Calculated properties

PdBiSb (P2_13, #198) by RPBE (remark: on (100)) → zero-charge potential calculated with the RPBE functional -0.86 V, areal double-layer capacitance Cdl from DFT-RPBE 15.5 μF/cm²